formula	symmetry	functional	result
CaCo2O4	Cmcm	r2SCAN+U	volume of the unit cell 290.9 Å³; number of formula units Z 4; volume per atom 10.39 Å³
HfTaSi4C6	Cm	MACE-MPA-0 (machine-learned potential)	cell volume (24 atoms) 287.3 Å³
RaAsS3	C2/m	r2SCAN+rVV10	unit-cell volume (Z = 4) 559.0 Å³
Mg2Pd3Ga	P-3m1	LDA	cell volume 87.43 Å³; number of formula units Z 1
SnGeO4	Pmn21	WC	conventional cell volume 133.3 Å³; number of formula units Z 2; volume per atom 11.11 Å³
AuCu2Sn3	C2/m	SevenNet-l3i5 (machine-learned potential)	unit cell volume (Z = 4) 498.4 Å³
Li8PtO6	R-3	r2SCAN	unit-cell volume (hexagonal axes) 376.6 Å³; number of atoms in the cell 45
Ta2Tc	I4/mmm	r2SCAN+rVV10	cell volume 98.88 Å³; number of formula units Z 2
Ba3Sn2O7	Cmmm	MACE-MPA-0 (machine-learned potential)	cell volume V 399.7 Å³; number of atoms in the cell 24
PdAg	Pm	EAM (force field)	unit cell volume (6 atoms) 94.49 Å³; volume per atom 15.75 Å³
Hf3Ag2AuZn6	Immm	PET-OMat-S (machine-learned potential)	volume of the unit cell (Z = 2) 402.7 Å³; volume per atom 16.78 Å³
TeSO	P-1	r2SCAN	volume of the unit cell (24 atoms) 527.0 Å³
Nb4Mo2Si3Ge	Amm2	r2SCAN+D3(BJ)	conventional cell volume 306.3 Å³; number of atoms in the cell 20
KCdSb	P4/nmm	SevenNet-0+D3(BJ) (machine-learned potential)	unit cell volume 187.3 Å³; number of formula units Z 2
NiRhBi4	Cm	r2SCAN+rVV10	conventional cell volume 289.4 Å³; number of atoms in the cell 12
Cd4GeSiO8	I-4	PBEsol	unit cell volume (28 atoms) 391.4 Å³